DFT results

Calculations on B in place of Si at the interface of Ti3SiC2(0001) on 4H-SiC(0001) (3.05×10¹⁴ per cm²) with HSE06 hybrid DFT (remark: the reference site may not be converged; a lone dopant may differ; an idealized interface; the same calculation in r2SCAN failed its lab check on Si and Ge) yield an E$_{interface}$ − E$_{bulk}$(4H-SiC) of the dopant of -2.04 eV, an interfacial segregation energy relative to bulk Ti$_{3}$SiC$_{2}$ of -1.21 eV and a partition energy, bulk Ti$_{3}$SiC$_{2}$ minus bulk 4H-SiC of -0.82 eV. Calculations on Pt in place of Ti at the interface of C49-TiSi2(131) on Si(111) (0.65×10¹⁴ per cm²) with r2SCAN meta-GGA (remark: another sort of site lies lower; an idealized interface; this method failed its lab check) yield an impurity segregation energy at the interface with respect to the C49-TiSi$_{2}$ bulk of -2.47 eV and a ΔSBH for electrons (doped − undoped) of -0.06 eV. Calculations on an interstitial fluorine atom at the interface of SiO$_{2}$ grown on (001)-oriented Si$_{0.75}$Ge$_{0.25}$ (0.83×10¹⁴/cm²) with r2SCAN meta-GGA (remark: another sort of site lies lower; an idealized interface; this method failed its lab check) yield an interfacial segregation energy relative to bulk Si$_{0.75}$Ge$_{0.25}$ of -1.35 eV. With HSE06 hybrid DFT, we obtain for PtSi(110)/Si$_{0.5}$Ge$_{0.5}$(111) interface with C substituted for Ge or Si (1.25×10¹⁴/cm²) (remark: another sort of site lies lower; an idealized interface; the same calculation in r2SCAN failed its lab check) an interfacial segregation energy relative to bulk Si$_{0.5}$Ge$_{0.5}$ of -1.38 eV, an interfacial segregation energy relative to bulk PtSi of -4.15 eV and a dopant energy in bulk PtSi relative to bulk Si$_{0.5}$Ge$_{0.5}$ of 2.77 eV. With r2SCAN meta-GGA, we obtain for Se in place of Ge or Si at the interface of Ge on Si(001) (1.69×10¹⁴ per cm²) an energy change on moving the impurity from bulk silicon to the interface of 0.02 eV, an energy change on moving the impurity from bulk germanium to the interface of -0.14 eV and an E(impurity in Ge) − E(impurity in Si) of 0.16 eV. Calculations on substitutional Co on the Ni site at the NiSi(101)/Si(111) interface (0.97×10¹⁴/cm²) with r2SCAN meta-GGA (remark: an idealized interface; this method failed its lab check) yield an interfacial segregation energy relative to bulk NiSi of -0.18 eV and a ΔSBH for electrons (doped − undoped) of 0.02 eV. With r2SCAN meta-GGA, we obtain for In in place of Si at the interface of NiSi(100) on Si(111) (1.3×10¹⁴ per cm²) (remark: the contact is strongly strained; the reference site may not be converged; an idealized interface; this method failed its lab check) an energy change on moving the impurity from bulk silicon to the interface of -1.17 eV, an interfacial segregation energy relative to bulk NiSi of -0.80 eV and a dopant energy difference (NiSi interior minus Si interior) of -0.37 eV. With r2SCAN meta-GGA, we obtain for Se replacing As at the interface between AlAs and the GaAs(001) substrate (1.56×10¹⁴/cm²) an interfacial segregation energy relative to bulk GaAs of -0.07 eV, an interfacial segregation energy relative to bulk AlAs of 0.04 eV and a dopant energy in bulk AlAs relative to bulk GaAs of -0.11 eV.